DFT results

According to r2SCAN, Co1 Cs1 I1 O6 (space group P312) has an average atomic basin volume of cesium from Bader analysis of 36.9 Å3, an average atomic basin volume of cobalt from Bader analysis of 6.8 Å3, an average atomic basin volume of iodine from Bader analysis of 8.9 Å3 and an average atomic basin volume of oxygen from Bader analysis of 14.7 Å3. At the r2SCAN+U level, Cr1 O7 P2 Zn1 (space group P-1) (remark: the magnetic order is undecided) shows a magnetization M of 0.36 Bohr magnetons per atom. According to r2SCAN, Ga1 Mg1 (space group Pmma) has a position of the reflectivity dip of 500 nm and a reflectivity at the dip wavelength of 65 %. At the r2SCAN level, Co8 Zn1 Zr3 (space group R3m) shows an atomic volume of 13.4 Å³ per atom.